a film of hexagonal Mg(0001) on bcc Li(110) was studied in r2SCAN+rVV10, where its work per unit area to separate the interface into two free surfaces equals 1.18 J/m2, its minimum distance across the interface d_min equals 2.79 Å and its work function of Mg minus that of Li equals 0.598 eV.